DFT results

| Formula | Space group | Case | Method | Remark | Total energy relative to the ferromagnetically initialized calculation [meV per Mn atom] |
|---|---|---|---|---|---|
| Mn2HfTeO8 | Cmmm | spins alternating (001) planes | GGA-PBEsol | doubtful | 100.7 |